1. C15H19ClO3 (P-1, no. 2): r2SCAN+rVV10 conventional cell volume 709.1 Å³, number of atoms in the cell 76
2. Ag2SbAlSe4 (Ama2, no. 40): PBEsol conventional cell volume (32 atoms) 857.0 Å³
3. B27 titanium monosilicide: PBE conventional cell volume 119.4 Å³, number of formula units Z 4
4. W3NpRb2O12 (R-3m, no. 166): r2SCAN+U conventional cell volume (hexagonal axes) 881.3 Å³, number of atoms in the cell 54
5. AuLaO2 (R-3m, no. 166): r2SCAN+rVV10 conventional cell volume (hexagonal axes) 230.0 Å³, number of atoms in the cell 12
6. C14H15FeNO2 (P21): r2SCAN+rVV10 conventional cell volume (Z = 2) 571.6 Å³
7. cubic argentous oxide: PET-MAD-S 1.6 (machine-learned potential) conventional cell volume 108.1 Å³, number of formula units Z 2
8. RaCa2As2 (P-3m1): PET-MAD-S 1.6+D3(BJ) (machine-learned potential) conventional cell volume (5 atoms) 169.4 Å³
9. PtMn3As (P-4m2, no. 115): PBEsol conventional cell volume (5 atoms) 87.91 Å³
10. AgCuPd6Fe2 (Cm, no. 8): PET-OMat-S (machine-learned potential) conventional cell volume 293.5 Å³, number of atoms in the cell 20, volume per atom 14.68 Å³
11. NiAs-type barium monoxide (P63/mmc, no. 194): HSE06 conventional cell volume (Z = 2) 81.68 Å³
12. IrSiSe (P21/c, no. 14): PET-MAD-S 1.6 (machine-learned potential) conventional cell volume (Z = 4) 208.4 Å³
13. Fe2NbCa3S9 (P-3m1, no. 164): r²SCAN conventional cell volume (Z = 1) 314.3 Å³
14. Al2In3AsSb4 (C2, no. 5): r²SCAN conventional cell volume 624.8 Å³, number of formula units Z 2
15. Nb2VO5 (C2/c): r2SCAN+U conventional cell volume 375.0 Å³, number of formula units Z 4
16. Al6AuAg7 (Amm2, no. 38): SevenNet-0 (machine-learned potential) conventional cell volume (28 atoms) 473.3 Å³
17. W2VB4 (Immm, no. 71): r²SCAN conventional cell volume (14 atoms) 130.1 Å³
18. CdPb5Te6 (C2/m, no. 12): PW91 conventional cell volume 820.8 Å³, number of formula units Z 2
19. PdBi (P63/mmc, no. 194): PBE conventional cell volume (Z = 2) 93.04 Å³
20. LaRb3Cl6 (C2/m, no. 12): SevenNet-0 (machine-learned potential) conventional cell volume (Z = 2) 766.3 Å³
21. In3As2N (I-4m2): LDA conventional cell volume 270.2 Å³, number of formula units Z 2, volume per atom 22.52 Å³
22. VTiN2 (R-3m, no. 166): r²SCAN conventional cell volume (hexagonal axes) 111.4 Å³, number of formula units Z 3, volume per atom 9.280 Å³
23. InSr (Pmma, no. 51): r²SCAN conventional cell volume (Z = 2) 132.1 Å³
24. B2 LuAu (Pm-3m): MACE-MPA-0 (machine-learned potential) conventional cell volume 44.05 Å³, number of atoms in the cell 2
25. iron tetraphosphide (C2221, no. 20): PBEsol conventional cell volume (20 atoms) 274.6 Å³, volume per atom 13.73 Å³
26. rubidium aluminate (Fd-3m, no. 227): HSE06 conventional cell volume (Z = 8) 518.4 Å³
27. Zr2HfSTe5 (Cm, no. 8): r2SCAN+D3(BJ) conventional cell volume 535.8 Å³, number of atoms in the cell 18
28. NbTaCu2O6 (R-3, no. 148): r²SCAN conventional cell volume (hexagonal axes) 330.3 Å³, number of formula units Z 3
29. CaRaGe (P4/nmm, no. 129): r2SCAN+rVV10 conventional cell volume (6 atoms) 210.4 Å³
30. Ir6ZrTm5 (Cmmm, no. 65): r²SCAN conventional cell volume (Z = 2) 447.8 Å³
31. Pb3NiBa (I4mm, no. 107): r2SCAN+rVV10 conventional cell volume 275.8 Å³, number of formula units Z 2, volume per atom 27.58 Å³
32. Bi4O7 (P-1, no. 2): HSE06 conventional cell volume 345.0 Å³, number of formula units Z 2, volume per atom 15.68 Å³